crystal; symmetry; theory; result
BiNaRb2Cl6; P2_1/c, #14; HSE06; "calculated minimum vertical gap between the valence and conduction bands 4.97 eV; calculated Eg^SOC 3.83 eV; calculated min. direct gap (incl. SOC) 3.83 eV"
Cd3Ga2Se6; R3; HSE06; "calculated minimum vertical gap between the valence and conduction bands 1.86 eV; calculated Eg^SOC 1.72 eV"
Rb2OSeCl4; Cmcm, #63; r2SCAN+rVV10; calculated minimum vertical gap between the valence and conduction bands 3.44 eV
MnCeLi2S4; Imma, #74; HSE06; calculated minimum vertical gap between the valence and conduction bands 1.27 eV
C20H26FNO2; P1, #1; HSE06; "calculated minimum vertical gap between the valence and conduction bands 5.27 eV; calculated Eg^SOC 5.26 eV"
Tl2VBr2Cl4; Immm; HSE06; "calculated minimum vertical gap between the valence and conduction bands 1.89 eV; calculated Eg^SOC 1.61 eV"
Zn4Li10O9; P4_2/nmc, #137; HSE06; "calculated minimum vertical gap between the valence and conduction bands 4.14 eV; calculated Eg^SOC 4.14 eV"
UScBa2O6; Fm-3m, #225; HSE06; calculated minimum vertical gap between the valence and conduction bands 4.03 eV
CoNa2KO4; I-42m, #121; HSE06; calculated minimum vertical gap between the valence and conduction bands 2.35 eV
Hf2Ce2O5Se2; I4/mmm, #139; HSE06; calculated minimum vertical gap between the valence and conduction bands 2.32 eV
RhRbF5; Imma, #74; HSE06; calculated minimum vertical gap between the valence and conduction bands 2.70 eV
LaNaRb2Cl6; P2_1/c, #14; HSE06; "calculated minimum vertical gap between the valence and conduction bands 6.85 eV; calculated Eg^SOC 6.75 eV"
Ba5Si8O21; C2/c; HSE06; "calculated minimum vertical gap between the valence and conduction bands 6.30 eV; calculated Eg^SOC 6.30 eV"
Fr2ThF6; P-62m; HSE06; "calculated minimum vertical gap between the valence and conduction bands 8.21 eV; calculated Eg^SOC 7.82 eV; calculated min. direct gap (incl. SOC) 7.82 eV"
SrSiO3 (strontium metasilicate); Pna2_1, #33; HSE06; "calculated minimum vertical gap between the valence and conduction bands 6.06 eV; calculated Eg^SOC 6.06 eV"
AlBa3P3; Pnma, #62; HSE06; "calculated minimum vertical gap between the valence and conduction bands 1.13 eV; calculated Eg^SOC 1.12 eV"
W2Ti3O12; Pbcn, #60; HSE06; calculated minimum vertical gap between the valence and conduction bands 3.85 eV
C14H8CuF4O5; P-1; HSE06; calculated minimum vertical gap between the valence and conduction bands 3.55 eV
AlMg2KF8; C2/m, #12; HSE06; "calculated minimum vertical gap between the valence and conduction bands 8.84 eV; calculated Eg^SOC 8.84 eV"
ZrNF (zirconium nitride fluoride); P2_1/c, #14; GW (G0W0 from r2SCAN); "calculated minimum vertical gap between the valence and conduction bands 3.99 eV; quasiparticle weight at the valence band maximum 0.77; quasiparticle weight at the conduction band minimum 0.80; calculated Eg^SOC 3.53 eV; calculated min. direct gap (incl. SOC) 3.99 eV"
C2H6NI2; P-1, #2; HSE06; "calculated minimum vertical gap between the valence and conduction bands 2.61 eV; calculated Eg^SOC 2.37 eV; calculated min. direct gap (incl. SOC) 2.46 eV"
IrRuInBa3O9; P6_3mc, #186; HSE06; calculated minimum vertical gap between the valence and conduction bands 1.48 eV
YAsO4; P21/c; HSE06; calculated minimum vertical gap between the valence and conduction bands 6.15 eV
ScCu3O3; Pccm, #49; r2SCAN; calculated minimum vertical gap between the valence and conduction bands 0.86 eV
Mo2WZn2O8; Cmc2_1, #36; HSE06; calculated minimum vertical gap between the valence and conduction bands 2.75 eV
BeZnTe2; Pna2_1, #33; HSE06; calculated minimum vertical gap between the valence and conduction bands 2.76 eV
Tl3AgU2Se6; C2/m; HSE06; calculated minimum vertical gap between the valence and conduction bands 1.77 eV
Be2GeSiAs4; I-4, #82; HSE06; "calculated minimum vertical gap between the valence and conduction bands 1.72 eV; calculated Eg^SOC 1.16 eV"
PuAgNaSe3; Cmcm, #63; HSE06; calculated minimum vertical gap between the valence and conduction bands 1.04 eV
V2O9Se2; P2_1/c, #14; HSE06; "calculated minimum vertical gap between the valence and conduction bands 3.21 eV; calculated Eg^SOC 3.21 eV"
Pb2IF3; Cmcm; HSE06; "calculated minimum vertical gap between the valence and conduction bands 3.92 eV; calculated Eg^SOC 3.42 eV; calculated min. direct gap (incl. SOC) 3.46 eV"
V4Zn2O9; P-1, #2; HSE06; calculated minimum vertical gap between the valence and conduction bands 0.70 eV